DFT results

According to HSE06 with spin–orbit coupling, mobile electrons in monoclinic Ga2S3 has a Seebeck coefficient at 900 K (doping 1e+18 per cm³) of -506 μV/K, a Seebeck coefficient at 900 K (doping 1e+19 per cm³) of -315 μV/K, a Seebeck coefficient at 900 K (doping 1e+20 per cm³) of -171 μV/K and a Seebeck coefficient at 900 K (doping 1e+21 per cm³) of -93 μV/K. According to r²SCAN, NO2Sc3 (Immm) has a field gradient Vzz (O) of -0.35 ×10²¹ V/m², a field gradient's asymmetry (O) of 0.53, a quadrupole coupling size (O) of 0.215 MHz, a highest NQR line (O) of 0.061 MHz, a field gradient Vzz (N) of 0.61 ×10²¹ V/m² and a field gradient's asymmetry (N) of 0.72.